DFT results

XA-type Fe₂CoSi by hybrid DFT (HSE06) (remark: doubtful) -> cell volume (Z = 4) 179.4 Å³
MgY2 in P4/mmm by MS-B86bl -> unit cell volume (6 atoms) 180.7 Å³, volume per atom 30.11 Å³
zinc-blende tin carbide by SCAN -> volume of the conventional unit cell 128.1 Å³, number of formula units Z 4, volume per atom 16.01 Å³
Eu1 Pd2 Si2 in I4/mmm by DFT (PBEsol) -> unit-cell volume 172.4 Å³, number of atoms in the cell 10, volume per atom 17.24 Å³
La2RhZn2 in C2/m by DFT (r2SCAN) -> volume of the unit cell (20 atoms) 488.0 Å³
NiPtSi4 in P4/mmm by DFT (PBEsol) -> cell volume 87.15 Å³, number of formula units Z 1
H2InIBr4 in P1 by PBEsol+D3(BJ) -> unit cell volume 209.9 Å³, number of formula units Z 1, volume per atom 26.24 Å³
Zr4Co4AlGa in C2/m by DFT (r2SCAN) -> volume of the unit cell 315.0 Å³, number of atoms in the cell 20
Ag3 Cl4 Cu1 in R-3m by DFT (PBE) -> unit-cell volume (hexagonal axes, Z = 3) 496.7 Å³
zinc-blende beryllium sulphide in F-43m by DFT (PBEsol) -> conventional cell volume (Z = 4) 113.4 Å³
Bi1 Se4 V1 in P-6m2 by PBE+D3(BJ) -> cell volume V 138.0 Å³, number of formula units Z 1, volume per atom 23.00 Å³
B8 Mn3 Mo3 in Pmm2 by DFT (PBE) -> cell volume (14 atoms) 123.8 Å³
Mg1 Mn1 Se2 in P-4m2 by SevenNet-0+D3(BJ) (machine-learned potential) -> unit-cell volume 101.5 Å³, number of formula units Z 1
Mg4 Rh1 Zn1 in P4/mmm by DFT (PBEsol) -> volume of the unit cell 106.2 Å³, number of formula units Z 1
Al3 Co4 Ni1 in P4mm by PET-OMat-S (machine-learned potential) -> conventional cell volume (8 atoms) 95.71 Å³, volume per atom 11.96 Å³
Be1 Se1 Te1 Zn1 in R3m by PET-OMat-S (machine-learned potential) -> conventional cell volume (hexagonal axes) 277.7 Å³, number of atoms in the cell 12
Al3 Li4 Si4 Y3 in Immm by DFT (PBE) -> cell volume V 503.2 Å³, number of formula units Z 2, volume per atom 17.97 Å³
InVO₄ (indium vanadate) in I-4 by r2SCAN+rVV10 -> cell volume 249.4 Å³, number of atoms in the cell 12
Ag2F5 in P-1 by DFT (r2SCAN) -> unit cell volume 390.3 Å³, number of atoms in the cell 28, volume per atom 13.94 Å³
Ag2 Cu1 S4 Sb1 in I-42m by r2SCAN+SOC -> volume of the unit cell 357.8 Å³, number of atoms in the cell 16
Ag5 Cu1 Sn2 in Pmm2 by PET-OMat-S (machine-learned potential) -> unit cell volume (Z = 1) 149.5 Å³
Cd2 Mg1 S3 in Cmc2₁ by DFT (r2SCAN) -> unit cell volume 586.3 Å³, number of formula units Z 4
Sc3AlN4 in I4/mmm by hybrid DFT (HSE06) -> unit-cell volume 171.1 Å³, number of atoms in the cell 16
Pd3Se4 in Fd-3m by optB86b-vdW -> cell volume 1178 Å³, number of atoms in the cell 56